Computed values

Calculations on NbSeS (R3m) (1 + 1 superlattice) with r2SCAN+rVV10 yield a density of states within about 0.4 eV of the Fermi energy of 0.533 states/eV per atom.